Simulation summary

| Crystal | Symmetry | System | Functional | Remark | Result |
|---|---|---|---|---|---|
| EuNi4B | P6/mmm | - | r2SCAN meta-GGA | - | magnetic polarization J 1.02 T; spin polarisation P(EF) 66 % |
| tetragonal Ag2Cu2TiS4 | I-42m | - | r2SCAN meta-GGA | - | G 22.4 GPa; modulus of elasticity in tension 60.2 GPa; Poisson ratio 0.34; mass density 4.82 g/cm3; K 64.3 GPa; Ranganathan–Ostoja-Starzewski anisotropy index 0.52 |
| monoclinic Tl2Cu(SeO4)2·6H2O | P2_1/c | - | r2SCAN+U | - | magnetic polarization J 0.033 T |
| monoclinic CuCrZrS4 | P2 | - | r2SCAN meta-GGA | - | distance to the convex hull 76 meV per atom; E_coh 4.72 eV atom⁻¹; mass density 4.26 g/cm3 |
| tetragonal PtS | P4_2/mmc | uniaxially strained by +2% along [100] | r2SCAN meta-GGA | - | lowest zone-center optical phonon frequency (negative if imaginary) 107.1 cm-1; lattice thermal conductivity (κxx + κyy + κzz)/3 at room temperature 71.86 W/m-K; phonon thermal conductivity perpendicular to the c-axis at room temperature 74.44 W/m-K; c-axis lattice thermal conductivity at room temperature 66.72 W/m-K; directionally averaged lattice thermal conductivity at room temperature without isotope scattering 75.50 W/m-K |
| monoclinic Hf3S3Se2Te | Cm | - | r2SCAN+D3(BJ) | - | ΔEf -1.6 eV atom⁻¹ |
| MgCu2-type ScNi2 | - | - | r2SCAN meta-GGA | - | averaged Sc self-IFC 105 N/m; averaged Ni self-IFC 143 N/m |
| 2H-WS2 | - | molybdenum atom occupying a tungsten lattice site next to interstitial hydrogen | r2SCAN meta-GGA | - | (0/+) CTL above the VBM 0.62 eV; (-/0) CTL above the VBM 0.86 eV |
| orthorhombic HfNiRhPd | Pmmm | - | r2SCAN meta-GGA | - | elastic stiffness constant C11 313 GPa; elastic stiffness constant C12 174 GPa; elastic stiffness constant C13 159 GPa; elastic stiffness constant C22 301 GPa; elastic stiffness constant C23 144 GPa; elastic stiffness constant C33 293 GPa |
| monoclinic Ni2Pt2Cu3 | C2/m | - | r2SCAN meta-GGA | - | elastic stiffness constant C46 0.4 GPa |
| orthorhombic AuScO3 | Cmmm | - | r2SCAN meta-GGA | - | K0 159 GPa |
| tetragonal TiPdAu | I4mm | uniaxial strain ∥ [110]: -3%, transverse dimensions constant | r2SCAN+rVV10 | - | density of states within about 0.2 eV of the Fermi energy 0.444 states/eV per atom; average vF 4.205 10⁵ m/s |
| silicon boron magnesium aluminum oxynitride glass (Si0.5B0.22Mg0.18Al0.1O1.207N0.302) | - | - | r2SCAN+rVV10 | a learned potential made the glass | Born effective charge averaged over Al atoms 2.75 e; Born effective charge averaged over B atoms 1.99 e; Born effective charge averaged over Mg atoms 2.06 e; Born effective charge averaged over N atoms -1.99 e; Born effective charge averaged over O atoms -1.72 e; Born effective charge averaged over Si atoms 3.14 e |
| rhombohedral Sc5N4 | R-3m | - | r2SCAN meta-GGA | - | number of electrons per f.u. not assigned to any atom 0.67 |
| rhombohedral DyMg4Cd3 | R-3m | - | r2SCAN meta-GGA | - | volume 23 Å3/atom |
| tetragonal SrCo4Ga8 | I4/mmm | - | r2SCAN meta-GGA | - | principal component of the electric field gradient at the strontium site 4.72 ×10²¹ V/m²; asymmetry parameter of the electric field gradient at Sr 0.00; magnitude of e²qQ/h at the Sr site 34.8 MHz; highest nuclear quadrupole resonance frequency of strontium 5.81 MHz; principal component of the electric field gradient at the cobalt site 1.77 ×10²¹ V/m²; asymmetry parameter of the electric field gradient at Co 0.51 |